Within r2SCAN + spin-orbit coupling, positive charge carriers (holes) in Na2UW2O10 (space group No. 2) is found to have a highest power factor over relaxation time (300 K) of 6.0 ×10¹⁰ W/(m K² s), a highest power factor over relaxation time (600 K) of 8.7 ×10¹⁰ W/(m K² s) and a highest power factor over relaxation time (900 K) of 9.2 ×10¹⁰ W/(m K² s).
Holes in YCuSnSe2S (space group Cmcm) was studied in r2SCAN + spin-orbit coupling, where its highest power factor over relaxation time (with a coefficient of at least 100 microvolt per K, 300 K) equals 12 ×10¹⁰ W/(m K² s).
Conduction electrons in NaSrP (space group No. 189) was studied in HSE06 + spin-orbit coupling, where its highest power factor over relaxation time (with a coefficient of at least 100 microvolt per K, 300 K) equals 2.4 ×10¹⁰ W/(m K² s) and its highest power factor over relaxation time (with a coefficient of at least 100 microvolt per K, 600 K) equals 13 ×10¹⁰ W/(m K² s).
Positive charge carriers (holes) in bodieite (Bi2(SO4)(TeO3)2) was studied in r2SCAN + spin-orbit coupling (remark: The holes are so heavy that they may hop rather than move in bands, which the calculation assumes), where its highest power factor over relaxation time (300 K) equals 6.9 ×10¹⁰ W/(m K² s), its highest power factor over relaxation time (600 K) equals 11 ×10¹⁰ W/(m K² s) and its highest power factor over relaxation time (900 K) equals 12 ×10¹⁰ W/(m K² s).
Conduction electrons in ReO3-type UO3 was studied in r2SCAN + spin-orbit coupling (remark: The undoped crystal's own electrons and holes change the coefficient by 10 μV/K or more up to 10¹⁹ per cm³ at 900 K, and the second set's often at heavier doping and lower temperature too. Those values, of which some even have their sign reversed, hang on the gap, and on giving electrons and holes the same relaxation time. r2SCAN usually makes a gap too narrow. HSE06 gives these bands a gap of 2.39 eV), where its highest power factor over relaxation time (300 K) equals 6.2 ×10¹⁰ W/(m K² s), its highest power factor over relaxation time (600 K) equals 16 ×10¹⁰ W/(m K² s) and its highest power factor over relaxation time (900 K) equals 23 ×10¹⁰ W/(m K² s).
Within r2SCAN + spin-orbit coupling, conduction electrons in InSbS (space group No. 12) is found to have a highest power factor over relaxation time (300 K) of 11 ×10¹⁰ W/(m K² s), a highest power factor over relaxation time (600 K) of 33 ×10¹⁰ W/(m K² s) and a highest power factor over relaxation time (900 K) of 56 ×10¹⁰ W/(m K² s).
Within r2SCAN + spin-orbit coupling, positive charge carriers (holes) in Cu3NbSe2S2 (space group No. 35) is found to have a highest power factor over relaxation time (with a coefficient of at least 100 microvolt per K, 300 K) of 13 ×10¹⁰ W/(m K² s).
Conduction electrons in Ag2GeO3 (space group No. 36) was studied in r2SCAN + spin-orbit coupling (remark: The undoped crystal's own electrons and holes change the coefficient by 10 μV/K or more up to 10¹⁸ per cm³ at 300 K, up to 10¹⁹ at 600 K and up to 10¹⁹ at 900 K, and the second set's often at heavier doping and lower temperature too. Those values hang on the gap, and on giving electrons and holes the same relaxation time. r2SCAN usually makes a gap too narrow. HSE06 gives these bands a gap of 1.18 eV), where its highest power factor over relaxation time (300 K) equals 2.4 ×10¹⁰ W/(m K² s), its highest power factor over relaxation time (600 K) equals 6.6 ×10¹⁰ W/(m K² s) and its highest power factor over relaxation time (900 K) equals 12 ×10¹⁰ W/(m K² s).
Within HSE06 + spin-orbit coupling, conduction electrons in CsLaZnTe3 (space group No. 63) is found to have a highest power factor over relaxation time (300 K) of 7.5 ×10¹⁰ W/(m K² s), a highest power factor over relaxation time (600 K) of 16 ×10¹⁰ W/(m K² s) and a highest power factor over relaxation time (900 K) of 26 ×10¹⁰ W/(m K² s).
Within r2SCAN + spin-orbit coupling, holes in La2Zr2O5Se2 (space group I4/mmm) is found to have a highest power factor over relaxation time (300 K) of 4.2 ×10¹⁰ W/(m K² s), a highest power factor over relaxation time (600 K) of 8.0 ×10¹⁰ W/(m K² s) and a highest power factor over relaxation time (900 K) of 16 ×10¹⁰ W/(m K² s).
Within r2SCAN + spin-orbit coupling, conduction electrons in CaLa2Ta2N6 (space group No. 139) (remark: The undoped crystal's own electrons and holes change the coefficient by 10 μV/K or more up to 10¹⁹ per cm³ at 600 K and up to 10¹⁹ at 900 K, and the second set's often at heavier doping and lower temperature too. Those values hang on the gap, and on giving electrons and holes the same relaxation time. r2SCAN usually makes a gap too narrow. HSE06 gives these bands a gap of 0.78 eV) is found to have a highest power factor over relaxation time (300 K) of 6.4 ×10¹⁰ W/(m K² s), a highest power factor over relaxation time (600 K) of 20 ×10¹⁰ W/(m K² s) and a highest power factor over relaxation time (900 K) of 35 ×10¹⁰ W/(m K² s).
Within HSE06 + spin-orbit coupling, positive charge carriers (holes) in Ba2AlTe4 (space group No. 11) is found to have a highest power factor over relaxation time (300 K) of 8.1 ×10¹⁰ W/(m K² s), a highest power factor over relaxation time (600 K) of 0.20 ×10¹⁰ W/(m K² s) and a highest power factor over relaxation time (900 K) of 0.16 ×10¹⁰ W/(m K² s).
Within HSE06 + spin-orbit coupling, conduction electrons in La3Ge3Cl2 (space group No. 12) is found to have a highest power factor over relaxation time (300 K) of 0.54 ×10¹⁰ W/(m K² s), a highest power factor over relaxation time (600 K) of 2.2 ×10¹⁰ W/(m K² s) and a highest power factor over relaxation time (900 K) of 5.6 ×10¹⁰ W/(m K² s).
Electrons in Ba8Bi4O17 (space group P1) was studied in HSE06 + spin-orbit coupling, where its highest power factor over relaxation time (300 K) equals 6.2 ×10¹⁰ W/(m K² s), its highest power factor over relaxation time (600 K) equals 16 ×10¹⁰ W/(m K² s) and its highest power factor over relaxation time (900 K) equals 22 ×10¹⁰ W/(m K² s).
Conduction electrons in Ba6Te2Se3S (space group No. 12) was studied in r2SCAN + spin-orbit coupling, where its highest power factor over relaxation time (600 K) equals 28 ×10¹⁰ W/(m K² s) and its highest power factor over relaxation time (900 K) equals 49 ×10¹⁰ W/(m K² s).
Positive charge carriers (holes) in Cu2B2SeS3 (space group No. 5) was studied in r2SCAN + spin-orbit coupling, where its highest power factor over relaxation time (with a coefficient of at least 100 microvolt per K, 300 K) equals 11 ×10¹⁰ W/(m K² s).
Within HSE06 + spin-orbit coupling, conduction electrons in pyrochlore La2Ti2O7 (space group No. 227) is found to have a highest power factor over relaxation time (with a coefficient of at least 100 microvolt per K, 300 K) of 7.8 ×10¹⁰ W/(m K² s).
Electrons in BiS2 (space group P21) was studied in r2SCAN + spin-orbit coupling (remark: The undoped crystal's own electrons and holes change the coefficient by 10 μV/K or more up to 10¹⁹ per cm³ at 900 K, and the second set's often at heavier doping and lower temperature too. Those values hang on the gap, and on giving electrons and holes the same relaxation time. r2SCAN usually makes a gap too narrow. HSE06 gives these bands a gap of 0.96 eV), where its highest power factor over relaxation time (with a coefficient of at least 100 microvolt per K, 600 K) equals 19 ×10¹⁰ W/(m K² s).
Within HSE06 + spin-orbit coupling, positive charge carriers (holes) in Ca3AsP (space group No. 14) is found to have a highest power factor over relaxation time (300 K) of 7.2 ×10¹⁰ W/(m K² s), a highest power factor over relaxation time (600 K) of 23 ×10¹⁰ W/(m K² s) and a highest power factor over relaxation time (900 K) of 36 ×10¹⁰ W/(m K² s).
Positive charge carriers (holes) in CsMnO4 (space group No. 62) was studied in HSE06 + spin-orbit coupling (remark: The holes are so heavy that they may hop rather than move in bands, which the calculation assumes), where its highest power factor over relaxation time (300 K) equals 8.4 ×10¹⁰ W/(m K² s) and its highest power factor over relaxation time (600 K) equals 9.5 ×10¹⁰ W/(m K² s).
Within HSE06 + spin-orbit coupling, conduction electrons in C7H7MgNO6 (space group No. 15) is found to have a highest power factor over relaxation time (300 K) of 8.5 ×10¹⁰ W/(m K² s), a highest power factor over relaxation time (600 K) of 13 ×10¹⁰ W/(m K² s) and a highest power factor over relaxation time (900 K) of 14 ×10¹⁰ W/(m K² s).
Conduction electrons in ZnCN2 (space group No. 122) was studied in r2SCAN + spin-orbit coupling, where its highest power factor over relaxation time (300 K) equals 3.7 ×10¹⁰ W/(m K² s), its highest power factor over relaxation time (600 K) equals 10 ×10¹⁰ W/(m K² s) and its highest power factor over relaxation time (900 K) equals 18 ×10¹⁰ W/(m K² s).
Electrons in MgTi2O5 (space group Cmc21) was studied in HSE06 + spin-orbit coupling, where its highest power factor over relaxation time (300 K) equals 13 ×10¹⁰ W/(m K² s), its highest power factor over relaxation time (600 K) equals 26 ×10¹⁰ W/(m K² s) and its highest power factor over relaxation time (900 K) equals 33 ×10¹⁰ W/(m K² s).
Electrons in cubic HfO2 (space group Fm-3m) was studied in HSE06 + spin-orbit coupling, where its highest power factor over relaxation time (300 K) equals 12 ×10¹⁰ W/(m K² s), its highest power factor over relaxation time (600 K) equals 41 ×10¹⁰ W/(m K² s) and its highest power factor over relaxation time (900 K) equals 74 ×10¹⁰ W/(m K² s).